## rhombohedral Li2LaNaCl6 (space group No. 146)
r²SCAN results
volume of the conventional unit cell (hexagonal axes): 718.9 Å³
number of atoms in the cell: 30

## rhombohedral InMg2BiO6 (space group No. 146)
r²SCAN results
volume of the conventional unit cell (hexagonal axes, Z = 3): 352.8 Å³

## tetragonal Ga2Te5 (space group No. 87)
r²SCAN results
volume of the conventional unit cell (Z = 2): 458.2 Å³

## Ge6SeTe5 (space group Cm)
SCAN results
volume of the conventional unit cell (24 atoms): 627.2 Å³